amorphous O-Zr-Al (18.2 at.% Zr and 18.2 at.% Al, balance O), Si_O defect, ⟨…⟩ over sites by r²SCAN (remark: the same calculation in HSE06 failed its lab check; a learned potential made the glass) → (2+/+) CTL above the VBM 3.31 eV, (+/0) CTL above the VBM 2.99 eV, acceptor ionization energy (0/-) 3.72 eV, (-/2-) CTL above the VBM 3.58 eV, (2+/0) CTL above the VBM 3.15 eV, (0/2-) CTL above the VBM 3.65 eV
PdGaF5 (Immm, no. 71) by r²SCAN → formation energy -2.21 eV per atom
sphene (calcium titanosilicate) (C2/c, no. 15) by r²SCAN → mean force-constant self-term for Ca 122 N/m, mean force-constant self-term for Ti 352 N/m, mean force-constant self-term for Si 697 N/m, mean force-constant self-term for O 273 N/m
copper cadmium tin sulphide (Pmn21, no. 31), 300 K by r²SCAN → third- to second-order force ratio F_3/F_2 in percent at classical thermal displacements 23, % of heat-carrying phonon scattering from 4ph processes 22, tunnelling contribution as a percentage of thermal conductivity 2
Zr4Al3C6 (P63/mmc, no. 194) by r²SCAN, with independent particles → optical constant k of the film at 248 nm 1.70, n_film(248 nm) 2.72
Cs2WS4 (Pnma), (100) surface, ending in CsS2 over S, half a plane of W and CsS, from the bulk band edges by r²SCAN+rVV10 → surface electron affinity (EA) 3.47 eV
Mg2Ga5 (C2/m, no. 12) by r²SCAN → Mg-site V_zz -0.16 ×10²¹ V/m², EFG asymmetry parameter η at the Mg site 0.62, magnitude of C_Q(Mg) 0.760 MHz, highest pure quadrupole resonance frequency of magnesium 0.214 MHz
Rb2Cd(SeO3)2 (R-3m, no. 166), Cd_i defect, under the most favorable growth conditions for the defect by r²SCAN with HSE06 band edges (remark: further charges may be stable) → formation energy at the VBM for charge state +2 -1.84 eV, formation energy at the VBM for charge state +1 1.33 eV, formation energy at the VBM for charge state 0 3.62 eV